Simulation summary

- Rh₄CuGa₅ (#123): r2SCAN formation energy relative to the convex hull 40 meV atom⁻¹, E_coh 4.56 eV per atom, electronic DOS g(EF) 0.26 per eV per atom, bare electronic specific heat coefficient γ 6.1 mJ/(mol K²), density ρ 10.16 g/cm^3
- TiAu₄Zn₃ (#123): r2SCAN formation energy relative to the convex hull 40 meV atom⁻¹, E_coh 3.12 eV per atom, electronic DOS g(EF) 0.49 per eV per atom, bare electronic specific heat coefficient γ 9.36 mJ/(mol K²), density ρ 13.39 g/cm^3, formation energy E_f calculated with spin–orbit coupling (SOC) -0.292 eV per atom
- ordered Zr₀.₂₅Ti₀.₇₅Ru (#47): r2SCAN formation energy relative to the convex hull 36 meV atom⁻¹, E_coh 6.39 eV per atom, electronic DOS g(EF) 0.25 per eV per atom, bare electronic specific heat coefficient γ 1.16 mJ/(mol K²), density ρ 8.75 g/cm^3
- HfSnS₂ (#166): r2SCAN formation energy relative to the convex hull 144 meV atom⁻¹, E_coh 5.09 eV per atom, electronic DOS g(EF) 0.46 per eV per atom, bare electronic specific heat coefficient γ 4.32 mJ/(mol K²), density ρ 6.32 g/cm^3, formation energy E_f calculated with spin–orbit coupling (SOC) -1.205 eV per atom
- Y2InAs (Cmcm): r2SCAN+rVV10 formation energy relative to the convex hull 39 meV atom⁻¹, E_coh 4.79 eV per atom, electronic DOS g(EF) 0.54 per eV per atom, bare electronic specific heat coefficient γ 5.08 mJ/(mol K²), density ρ 5.82 g/cm^3
- Mg₂Ir₃PtGe₄ (#115): r2SCAN formation energy relative to the convex hull 121 meV atom⁻¹, E_coh 4.99 eV per atom, electronic DOS g(EF) 0.38 per eV per atom, bare electronic specific heat coefficient γ 9.1 mJ/(mol K²), density ρ 10.82 g/cm^3, formation energy E_f calculated with spin–orbit coupling (SOC) -0.373 eV per atom
- Pd2Pt3Ag (P4/mmm): r2SCAN formation energy relative to the convex hull 38 meV atom⁻¹, E_coh 4.70 eV per atom, electronic DOS g(EF) 1.13 per eV per atom, bare electronic specific heat coefficient γ 16.02 mJ/(mol K²), density ρ 16.23 g/cm^3, formation energy E_f calculated with spin–orbit coupling (SOC) -0.013 eV per atom
- KOsSbO₆ (#74): r2SCAN formation energy relative to the convex hull 34 meV atom⁻¹, E_coh 4.62 eV per atom, electronic DOS g(EF) 0.36 per eV per atom, bare electronic specific heat coefficient γ 7.65 mJ/(mol K²), density ρ 5.63 g/cm^3, formation energy E_f calculated with spin–orbit coupling (SOC) -1.442 eV per atom
- Sc4Fe2In5 (P2/m): r2SCAN formation energy relative to the convex hull 90 meV atom⁻¹, E_coh 3.74 eV per atom, electronic DOS g(EF) 0.63 per eV per atom, bare electronic specific heat coefficient γ 16.3 mJ/(mol K²), density ρ 6.28 g/cm^3
- Y₂Sc₃ (#166): r2SCAN formation energy relative to the convex hull 97 meV atom⁻¹, E_coh 3.97 eV per atom, electronic DOS g(EF) 1.05 per eV per atom, bare electronic specific heat coefficient γ 12.40 mJ/(mol K²), density ρ 3.62 g/cm^3
- Y₂NiIr₄Ga₃ (#115): r2SCAN formation energy relative to the convex hull 80 meV atom⁻¹, E_coh 5.67 eV per atom, electronic DOS g(EF) 0.53 per eV per atom, bare electronic specific heat coefficient γ 12.6 mJ/(mol K²), density ρ 11.59 g/cm^3, formation energy E_f calculated with spin–orbit coupling (SOC) -0.670 eV per atom
- Sc₆Pd₅Ag (#71): r2SCAN formation energy relative to the convex hull 5 meV atom⁻¹, E_coh 4.76 eV per atom, electronic DOS g(EF) 0.66 per eV per atom, bare electronic specific heat coefficient γ 18.7 mJ/(mol K²), density ρ 6.92 g/cm^3
- Y₂ScTe₂ (#127): r2SCAN+rVV10 formation energy relative to the convex hull 111 meV atom⁻¹, E_coh 4.74 eV per atom, electronic DOS g(EF) 0.60 per eV per atom, bare electronic specific heat coefficient γ 7.10 mJ/(mol K²), density ρ 6.02 g/cm^3, formation energy E_f calculated with spin–orbit coupling (SOC) -1.147 eV per atom
- La₅CoIrAu₂ (#36): r2SCAN formation energy relative to the convex hull 95 meV atom⁻¹, E_coh 4.83 eV per atom, electronic DOS g(EF) 0.78 per eV per atom, bare electronic specific heat coefficient γ 16.47 mJ/(mol K²), density ρ 8.99 g/cm^3, formation energy E_f calculated with spin–orbit coupling (SOC) -0.571 eV per atom
- Y₂AsI₂ (#164): r2SCAN+rVV10 formation energy relative to the convex hull 0.0 meV atom⁻¹, E_coh 4.66 eV per atom, electronic DOS g(EF) 0.29 per eV per atom, bare electronic specific heat coefficient γ 3.40 mJ/(mol K²), density ρ 5.33 g/cm^3, formation energy E_f calculated with spin–orbit coupling (SOC) -1.715 eV per atom
- Cu2ZnIn (P4/mmm): r2SCAN formation energy relative to the convex hull 77 meV atom⁻¹, E_coh 2.93 eV per atom, electronic DOS g(EF) 0.17 per eV per atom, bare electronic specific heat coefficient γ 1.56 mJ/(mol K²), density ρ 8.81 g/cm^3